Calculated properties

| formula | space group | system | method | remark | result |
|---|---|---|---|---|---|
| C10H14O3 | No. 4 | - | r2SCAN+rVV10 shifted to the HSE06 gap | - | E_onset (direct absorption, α = 1/μm) 4.63 eV; computed absorption onset relative to the band gap 0.03 eV; E_onset (direct absorption, α = 10/μm) 4.68 eV; direct absorption coefficient at 589 nm 0.00 per μm; η_max of an ideal 0.5 μm thick solar cell (direct transitions only) 0.0 % |
| nitratine (sodium nitrate) | No. 167 | (10-14) face, top layer O, then NaNO, from the bulk band edges | HSE06 | - | surface ionization energy 7.99 eV |
| La4SiSeS2 | P2/m | - | HSE06 | - | computed bandgap 0.00 eV |
| Cs4 Fe3 Mn1 O8 | No. 18 | - | HSE06 | - | computed bandgap 2.75 eV |
| C13H13F3O3S | No. 9 | - | r2SCAN+rVV10 shifted to the HSE06 gap | - | long-wavelength index of refraction 1.65; optical permittivity ε_opt 2.73; refractive index at 589 nm 1.68; Δn(λ → ∞) 0.192; Δn(589 nm) 0.214; V_d 30 |
| CeIr2B2 | Fddd | - | r2SCAN | - | Fermi-level DOS projected onto Ce 5d orbitals (per eV per Ce atom) 0.65; Fermi-level DOS projected onto Ce 4f orbitals (per eV per Ce atom) 0.87; Fermi-level DOS projected onto Ir 5d orbitals (per eV per Ir atom) 0.28; Fermi-level DOS projected onto B 2p orbitals (per eV per B atom) 0.17 |
| C9H14N3O10S3Sm | No. 2 | - | r2SCAN+rVV10 | - | density-of-states mass of conduction electrons 7.8 m_e; conduction-band effective DOS at 300 K 5.5e+20 cm^-3; ΔE to next CB 0.01 eV; m_h 8.5 m_e; hole DOS effective mass 7.3 m_e; effective DOS N_v (T = 300 K) 5e+20 cm^-3 |
| TaNb3S6 | P6322 | - | r2SCAN | - | computed bandgap 0.36 eV |
| Fr2 Np2 O7 | No. 12 | - | HSE06 | - | computed bandgap 3.14 eV |
| CoIr2Al3 | P4/mmm | - | r2SCAN | - | DOS(E_F) 0.16 per eV per atom |
| R-3c AlF3(01-12) on Fm-3m TaN(100) | - | - | r2SCAN+rVV10 | an idealized interface; this method failed its lab check | ion-relaxed inverse interfacial capacitance C_i⁻¹ -2.6 m²/F; added EOT (electronic + ionic response) -0.9 Å |
| Rh1 S1 Sn1 | No. 14 | - | r2SCAN | - | volume per atom 18.7 Å³/atom |
| zeolite Li-ABW (LiAlSiO4·H2O) | - | positive charge carriers (holes) | r2SCAN+SOC | The holes are so heavy that they may hop rather than move in bands, which the calculation assumes | Seebeck coefficient α for a doping density of 1e+18/cm³ at 900 K 853 μV K⁻¹; Seebeck coefficient α for a doping density of 1e+19/cm³ at 900 K 654 μV K⁻¹; Seebeck coefficient α for a doping density of 1e+20/cm³ at 900 K 456 μV K⁻¹; Seebeck coefficient α for a doping density of 1e+21/cm³ at 900 K 258 μV K⁻¹ |
| K2 Mn1 O6 Tl2 | No. 12 | - | r2SCAN | - | energy above hull (E_hull) 54 meV/atom; cohesive energy 3.76 eV/atom; mass per unit volume 6.26 g cm⁻³; heat of formation with spin-orbit effects included -1.372 eV/atom |
| epsilon-indium monoselenide | - | Tl_{i} defect | a hydrogen-like model (on r2SCAN+rVV10's band mass) | a hydrogen-like estimate | donor level below the CBM (DD-RSH-CAM) 0.02 eV; deepest defect level from the nearest band edge (DD-RSH-CAM) 0.02 eV |
| As1 C2 Sb1 Ti4 | No. 187 | - | r2SCAN | - | elastic stiffness constant C11 253 GPa; elastic stiffness constant C12 130 GPa; elastic stiffness constant C13 98.3 GPa; elastic stiffness constant C33 291 GPa; elastic stiffness constant C44 118 GPa |
| zinc-blende mercury selenide | No. 216 | - | r2SCAN+rVV10 | - | DOS(E_F) 0.007 per eV per atom |
| Au3 Pd12 Pt1 | No. 123 | - | r2SCAN | - | density of states at the Fermi level with spin-orbit coupling 1.22 per eV per atom |
| N2 Ti1 Zr2 | No. 12 | - | r2SCAN | - | ρλ product along the least favorable axis 29.6 ×10⁻¹⁶ Ω m² |
| (110) Al2 Cr1 Mn1 surface | No. 99 | 6.1-Å-thick slab | PBEsol | - | surface energy 2.00 J/m² |
| Br4 I2 Mg1 Th1 | No. 12 | - | r2SCAN+D3(BJ) | doubtful | average electron effective mass 4.45 m_e |
| (001) Ca1 P2 Pd2 surface | No. 139 | top layer half a plane of P, then 2 Pd | r2SCAN | - | work function Φ 4.69 eV |
| La1 O2 | No. 139 | using the LaN2 cell parameters | r2SCAN+D4 | - | computed bandgap 0.00 eV |
| Ti4Ir3 | P-1 | (010) surface, 11.5 Å film | r2SCAN | - | density of states within about 0.2 eV of the Fermi energy 0.800 states/eV per atom |
| strontium metavanadate | No. 62 | - | r2SCAN | - | elastic compliance S11 at 0 K 10.6 1/TPa; elastic compliance S22 at 0 K 5.94 1/TPa; elastic compliance S33 at 0 K 14.8 1/TPa; elastic compliance S12 at 0 K -2.80 1/TPa; elastic compliance S13 at 0 K -4.80 1/TPa; elastic compliance S23 at 0 K -1.31 1/TPa |
| Cu1 In2 Y1 | No. 139 | - | anisotropic Eliashberg theory in r2SCAN | - | T_c (anisotropic Eliashberg, r2SCAN) 0.0 K |
| Mg2 Si2 Th1 | No. 123 | - | r2SCAN | - | energy released on reaction with solid magnesium 0.00 eV per Mg atom; first-step mass gain due to Mg uptake 0.0 % |
| Cr1 Ir2 | No. 63 | - | r2SCAN | - | net spin moment 0.00 μ_B/atom |
| As2 Ba2 Sr1 | No. 14 | - | r2SCAN+rVV10 | - | VB1–VB2 splitting 0.06 eV |
| Gd3GaO | Pm-3m | -3.6% uniaxial strain along [001] | PBEsol | not the ground state | volume per atom 20.3 Å³/atom |
| CaCl2-type platinum dioxide | - | Cl_{O} defect, reservoirs: phases into which the host would decompose | r2SCAN with HSE06 band edges | further charges may be stable | formation energy with the Fermi level at midgap 2.98 eV |
| Ge0.629Pb0.371Te | R3m | random alloy | HSE06 | - | computed minimum vertical gap between the valence and conduction bands 1.21 eV; computed bowing parameter b of the energy gap -0.33 eV |